DFT results

compound; symmetry; functional; remark; result
BaYTl2; P4/mmm; r2SCAN meta-GGA; -; magnetic moment 0.00 μB/formula unit
Tb5As4S; I4/m; r2SCAN meta-GGA; 4f moments left out; net magnetic moment 0.00 μB per formula unit
RbNdTa2O6; Pmma; r2SCAN+rVV10; 4f moments left out; total magnetic moment 0.00 μB/formula unit
chalcopyrite magnesium silicon diphosphide; -; HSE06 hybrid DFT; -; magnetic moment 0.00 μB per formula unit
ZrWC2; P63/mmc; r2SCAN meta-GGA; -; total magnetic moment per formula unit 0.00 μ_B
Mn17Fe12; I-43m; r2SCAN meta-GGA; -; magnetic moment per formula unit 5.97 μB
Ge2As2Te5; P-3m1; vdW-DF-cx; -; magnetic moment per formula unit 0.00 μB
Ti2SeS2; Fddd; r2SCAN+rVV10; the magnetic order is undecided; magnetic moment 0.00 μB/formula unit
EuCdB5O10; P21/c; r2SCAN meta-GGA; -; magnetic moment per formula unit 6.00 μB
U3Si2; P4/mbm; r2SCAN meta-GGA; -; total magnetic moment 0.00 μB/formula unit
NaTiO(PO4); Cc; r2SCAN meta-GGA; -; magnetic moment per formula unit 0.00 μB
Ti5TaC3; P-3m1; r2SCAN meta-GGA; -; total magnetic moment 0.00 μB/formula unit